Simulation summary

Task: estimate the r²SCAN with spin–orbit coupling result for n-type carriers in Zr2Be17 (R-3m, rhombohedral) (remark: The undoped crystal's own electrons and holes change the coefficient by 10 μV/K or more up to 10²¹ per cm³ at 300 K, up to 10²¹ at 600 K and up to 10²¹ at 900 K, and the second set's often at heavier doping and lower temperature too. Those values, of which some even have their sign reversed, hang on the overlap, and on giving electrons and holes the same relaxation time).
Answer: 900 K Seebeck coefficient when doped to 1e+18 carriers per cubic centimeter 5 μV K⁻¹, 900 K Seebeck coefficient when doped to 1e+19 carriers per cubic centimeter 5 μV K⁻¹, 900 K Seebeck coefficient when doped to 1e+20 carriers per cubic centimeter 5 μV K⁻¹ and 900 K Seebeck coefficient when doped to 1e+21 carriers per cubic centimeter 4 μV K⁻¹

Q: What does r²SCAN+rVV10 give for AgSn3Te4 (P2/c, monoclinic)?
A: The mean atomic volume is 29.4 Å3/atom.

Task: estimate the r²SCAN+U and HSE06 result for Sr(VO)2(PO4)2 (Fdd2).
Answer: peak electromechanical coupling k² of the shear thickness mode 2.8 %, maximum effective transverse piezoelectric coefficient e31,f 0.53 C/m2 and maximum thin-film energy harvesting figure of merit 3.0 GPa

Task: estimate the r²SCAN with spin–orbit coupling result for hole-type charge carriers in orthorhombic antiperovskite Ca3AsN.
Answer: largest ratio of power factor to scattering time at 300 K 6.2 ×10¹⁰ W/(m K² s), largest ratio of power factor to scattering time at 600 K 20 ×10¹⁰ W/(m K² s) and largest ratio of power factor to scattering time at 900 K 34 ×10¹⁰ W/(m K² s)

Q: What does PET-OMat-S (machine-learned potential) give for HfGeO4 (Pmn21, orthorhombic)?
A: The wavenumber of the lowest-lying optical phonon at the Brillouin zone centre (negative if imaginary) is 89.51 1/cm, the average κL at 300 K is 10.31 W m⁻¹ K⁻¹ and the average lattice thermal conductivity of the isotopically pure crystal at 300 K is 10.41 W m⁻¹ K⁻¹.

Task: estimate the DFT (r2SCAN) result for UGa3 (Pm-3m, cubic).
Answer: interband imaginary permittivity ε″ at 0.5 eV 18, interband imaginary permittivity ε″ at 0.75 eV 24, interband imaginary permittivity ε″ at 1 eV 36, interband imaginary permittivity ε″ at 1.25 eV 34, interband imaginary permittivity ε″ at 1.5 eV 29 and interband imaginary permittivity ε″ at 2 eV 32

Task: estimate the r²SCAN+rVV10 result for amorphous 83.5In2O3–16.5MgO (mol%) (remark: a learned potential made the glass).
Answer: mass per unit volume 6.70 g/cm³

Q: What does hybrid DFT (HSE06) give for the oxygen 1s core state in orthorhombic ZrMo2O8?
A: The EB measured from E_VBM is 526.55 eV.

Task: estimate the DFT (r2SCAN) result for Ba2Ag3InSn4 (P-4m2).
Answer: theoretical density 7.16 g/cm³, formation energy ΔEcp relative to the most competing phases 0 meV atom⁻¹, atomization energy per atom 3.26 eV/atom and DOS at EF 0.43 per eV per atom

Q: What does AM05 give for Rh2Cu2Zn3 (R-3m, rhombohedral) (remark: doubtful: it includes the strain energy of another functional's geometry)?
A: The E_f is -0.21 eV/atom.

Q: What does DFT (PBEsol) give for CdZn3Se4 (P-4m2, tetragonal)?
A: The mean atomic volume is 23.8 Å3/atom.

Q: What does DFT (r2SCAN) give for MgTiNi2Bi2 (I-42d, tetragonal)?
A: The shortest Ti–Ni bond length is 2.57 Å, the shortest Ni–Bi bond length is 2.60 Å and the shortest Mg–Ni bond length is 2.72 Å.

Q: What does HSE06 with spin–orbit coupling give for n-type carriers in wurtzite ZnS?
A: The 600 K Seebeck coefficient when doped to 1e+18 carriers per cubic centimeter is -380 μV K⁻¹ and the 600 K Seebeck coefficient when doped to 1e+20 carriers per cubic centimeter is -61 μV K⁻¹.

Q: What does r²SCAN with spin–orbit coupling give for hole-type charge carriers in C4H10CaN2O10 (C2/c, monoclinic) (remark: The holes are so heavy that they may hop rather than move in bands, which the calculation assumes)?
A: The largest ratio of power factor to scattering time at 300 K is 3.6 ×10¹⁰ W/(m K² s), the largest ratio of power factor to scattering time at 600 K is 2.7 ×10¹⁰ W/(m K² s) and the largest ratio of power factor to scattering time at 900 K is 2.4 ×10¹⁰ W/(m K² s).

Q: What does DFT (r2SCAN) give for La2CuPtO6 (P21/c)?
A: The electron DOS mass mde is 3.2 m_e, the effective DOS Nc (T = 300 K) is 1.4e+20 cm⁻³, the E(next same-spin CB) − E(lowest CB) is 0.00 eV, the opposite-spin CB edge relative to the overall CB minimum is 1.52 eV, the hole effective mass is 2.6 m_e and the density of states effective mass of holes is 3.5 m_e.

Q: What does MEAM (force field) give for MoPd4 (R-3m, rhombohedral) (+0.75% biaxial strain in the (0001) plane)?
A: The wavenumber of the lowest-lying optical phonon at the Brillouin zone centre (negative if imaginary) is 60.02 1/cm.

Q: What does r²SCAN with spin–orbit coupling give for LiAsSe2 (Cc, monoclinic) (remark: The undoped crystal's own electrons and holes change the coefficient by 10 μV/K or more up to 10¹⁹ per cm³ at 900 K, and the second set's often at heavier doping and lower temperature too. Those values, of which some even have their sign reversed, hang on the gap, and on giving electrons and holes the same relaxation time. r2SCAN usually makes a gap too narrow. HSE06 gives these bands a gap of 1.21 eV)?
A: The electrical conductivity per relaxation time σ/τ of the undoped material in its most conductive direction at 600 K is 0.0058 ×10¹⁸ per Ω m s, the electrical conductivity per relaxation time σ/τ of the undoped material in its most conductive direction at 900 K is 0.20 ×10¹⁸ per Ω m s, the second-largest eigenvalue of the σ/τ tensor at zero doping and 600 K is 0.0013 ×10¹⁸ per Ω m s, the second-largest eigenvalue of the σ/τ tensor at zero doping and 900 K is 0.042 ×10¹⁸ per Ω m s, the undoped σ/τ along the least conducting axis at 600 K is 0.00045 ×10¹⁸ per Ω m s and the undoped σ/τ along the least conducting axis at 900 K is 0.012 ×10¹⁸ per Ω m s.

Q: What does HSE06 with spin–orbit coupling give for n-type carriers in RbLi(NH2)2 (Pnma, orthorhombic)?
A: The 300 K Seebeck coefficient when doped to 1e+18 carriers per cubic centimeter is -397 μV K⁻¹, the 300 K Seebeck coefficient when doped to 1e+19 carriers per cubic centimeter is -207 μV K⁻¹ and the 300 K Seebeck coefficient when doped to 1e+20 carriers per cubic centimeter is -67 μV K⁻¹.

Q: What does DFT (r2SCAN) give for Sr2Mg3Cd (R-3m, rhombohedral)?
A: The average partial charge on strontium by Bader partitioning is 1.20 e, the average partial charge on magnesium by Bader partitioning is -0.13 e and the average partial charge on cadmium by Bader partitioning is -2.00 e.

Task: estimate the r²SCAN+rVV10 with HSE06 band edges result for S on Se's site in Sb4(P2Se6)3 (P21/c) (site 4e at 0.43 0.14 0.38, in the growth that favours it most).
Answer: formation energy at the VBM for charge state 0 -0.02 eV

Task: estimate the hybrid DFT (HSE06) result for SrRhSbO6 (P312, trigonal).
Answer: calculated Eg^dir 1.47 eV

Task: estimate the DFT (r2SCAN) result for Ni3Pt3Al2 (Pmmm).
Answer: DOS(EF) 0.44 per eV per atom

Q: What does r²SCAN with HSE06 band edges give for a film of Ba on In2AsP(001) (remark: this method failed a lab check: a barrier's change between two contacts on one III–V crystal; this method failed a lab check: a barrier's change between two nitrides or other such compounds on Si or Ge)?
A: The ΦBn is -0.26 eV and the ΦBp is 1.01 eV.

Q: What does r²SCAN with spin–orbit coupling give for MnAlSi (Pnma, orthorhombic) (remark: The undoped crystal's own electrons and holes change the coefficient by 10 μV/K or more up to 10¹⁸ per cm³ at 600 K and up to 10¹⁹ at 900 K, and the second set's often at heavier doping and lower temperature too. Those values, of which some even have their sign reversed, hang on the gap, and on giving electrons and holes the same relaxation time)?
A: The intrinsic electrical conductivity in the a direction divided by the relaxation time at 600 K is 0.0064 ×10¹⁸ per Ω m s, the intrinsic electrical conductivity in the a direction divided by the relaxation time at 900 K is 0.15 ×10¹⁸ per Ω m s, the b-axis electrical conductivity per relaxation time σ/τ of the undoped material at 600 K is 0.0084 ×10¹⁸ per Ω m s, the b-axis electrical conductivity per relaxation time σ/τ of the undoped material at 900 K is 0.20 ×10¹⁸ per Ω m s, the ratio of c-axis electrical conductivity to relaxation time at 600 K without doping is 0.0044 ×10¹⁸ per Ω m s and the ratio of c-axis electrical conductivity to relaxation time at 900 K without doping is 0.13 ×10¹⁸ per Ω m s.